Q: What does DFT (LDA) give for monoclinic ordered Sn₀.₅Ge₀.₅S in Pm, #6?
A: The unit cell volume is 83.34 Å³ and the number of atoms in the cell is 4.

Task: estimate the DFT (PBE) result for Gd2ZnAl3 in P63/mmc.
Answer: conventional cell volume (12 atoms) 244.2 Å³

Task: estimate the DFT (r2SCAN) result for orthorhombic Au₂PtLa₃ in Immm, #71.
Answer: unit cell volume 349.2 Å³, number of atoms in the cell 12 and volume per atom 29.10 Å³

Task: estimate the DFT (PBEsol) result for monoclinic Sc₄La₂As₂S in Cm, #8.
Answer: cell volume (18 atoms) 415.1 Å³

Task: estimate the PET-OMat-S (machine-learned potential) result for Cr3Se4 in P-1 (remark: doubtful).
Answer: volume of the unit cell 140.5 Å³ and number of formula units Z 1

Q: What does r2SCAN+rVV10 give for monoclinic TaBi₂O₅ in P2₁/c, #14?
A: The unit cell volume is 938.2 Å³, the number of formula units Z is 8 and the volume per atom is 14.66 Å³.

Task: estimate the r2SCAN+rVV10 result for tetragonal BiCaBa in I4/mmm, #139.
Answer: unit-cell volume 445.4 Å³, number of formula units Z 4 and volume per atom 37.12 Å³

Q: What does DFT (r2SCAN) give for orthorhombic AlGaCu₂Sr₂O₇ in Ima2, #46?
A: The unit-cell volume is 641.2 Å³, the number of atoms in the cell is 52 and the volume per atom is 12.33 Å³.

Q: What does r2SCAN+rVV10 give for triclinic GaKGe₂Se₆ in P1, #1?
A: The unit cell volume (Z = 1) is 271.8 Å³.

Q: What does MACE-MPA-0 (machine-learned potential) give for LaRuCoB2 in I-4m2?
A: The conventional cell volume is 145.1 Å³, the number of atoms in the cell is 10 and the volume per atom is 14.51 Å³.

Q: What does DFT (PBEsol) give for orthorhombic neodymium scandate in Pnma, #62?
A: The volume of the conventional unit cell is 254.8 Å³ and the number of formula units Z is 4.

Task: estimate the PET-OMat-S (machine-learned potential) result for Sc2Zr2FeRuCo2 in I4mm.
Answer: volume of the conventional unit cell (16 atoms) 257.7 Å³

Task: estimate the DFT (PBE) result for Fe2HgCd in Fm-3m (remark: not the ground state).
Answer: conventional cell volume 267.5 Å³ and number of formula units Z 4

Q: What does r2SCAN+D3(BJ) give for VSb3Se8 in R-3m?
A: The unit-cell volume (hexagonal axes) is 921.3 Å³ and the number of formula units Z is 3.

Q: What does DFT (r2SCAN) give for monoclinic Cr₃Hf₂Si₄ in P2₁/c, #14?
A: The unit-cell volume is 254.9 Å³, the number of atoms in the cell is 18 and the volume per atom is 14.16 Å³.

Q: What does GFN1-xTB (tight binding) give for orthorhombic In₅NAs₄ in Imm2, #44?
A: The cell volume V (Z = 2) is 497.8 Å³.

Q: What does PET-OMat-S (machine-learned potential) give for rhombohedral Sn₄Fe₃Ru in R3, #146?
A: The unit-cell volume (hexagonal axes, Z = 3) is 413.5 Å³ and the volume per atom is 17.23 Å³.

Q: What does DFT (r2SCAN) give for tetragonal scandium niobate in I4̄, #82?
A: The cell volume V is 573.1 Å³ and the number of atoms in the cell is 48.

Q: What does DFT (r2SCAN) give for cubic Al₃Mn in Pm3̄m, #221?
A: The conventional cell volume (Z = 1) is 59.16 Å³.

Q: What does DFT (PBEsol) give for Y3MnAl3Pb2 in P-62m?
A: The volume of the unit cell is 195.8 Å³, the number of formula units Z is 1 and the volume per atom is 21.75 Å³.

Q: What does DFT (r2SCAN) give for TiW3 in Fm-3m?
A: The cell volume V is 252.0 Å³ and the number of atoms in the cell is 16.

Task: estimate the rev-vdW-DF2 result for hexagonal aluminum monosulfide in P6̄2c, #190.
Answer: conventional cell volume (56 atoms) 1257 Å³

Q: What does r2SCAN+U give for Sr4Fe3ZrO12 in R-3?
A: The unit cell volume (hexagonal axes) is 724.2 Å³ and the number of formula units Z is 3.

Task: estimate the SevenNet-0 (machine-learned potential) result for Cd3ZnO4 in P-43m.
Answer: unit cell volume (8 atoms) 126.2 Å³ and volume per atom 15.77 Å³

Task: estimate the PET-MAD-S 1.6 (machine-learned potential) result for tetragonal AlInCdTe₄ in I4̄, #82.
Answer: unit cell volume 488.6 Å³, number of formula units Z 2 and volume per atom 34.90 Å³

Q: What does PET-MAD-S 1.6 (machine-learned potential) give for cubic WYF₆ in Fm3̄m, #225?
A: The conventional cell volume (Z = 4) is 602.0 Å³.

Task: estimate the r2SCAN+rVV10 result for monoclinic ordered AgGaTe₀.₅Se₁.₅ in C2, #5.
Answer: volume of the conventional unit cell (16 atoms) 413.9 Å³

Q: What does RPBE give for cubic lead(II) chloride in Fm3̄m, #225?
A: The conventional cell volume (12 atoms) is 372.8 Å³.

Q: What does DFT (LDA) give for delta-WN in P-6m2?
A: The unit cell volume (2 atoms) is 19.86 Å³.

Q: What does vdW-DF3-opt2 give for HfTaTi3Ir in R3m?
A: The volume of the unit cell (hexagonal axes, Z = 3) is 306.2 Å³.

Q: What does MACE-MPA-0 (machine-learned potential) give for tetragonal Au₅YAs in P4/mmm, #123?
A: The conventional cell volume is 144.4 Å³, the number of formula units Z is 1 and the volume per atom is 20.63 Å³.

Q: What does hybrid DFT (HSE06) give for cubic InAgNiMg in F4̄3m, #216?
A: The volume of the unit cell is 266.3 Å³, the number of atoms in the cell is 16 and the volume per atom is 16.65 Å³.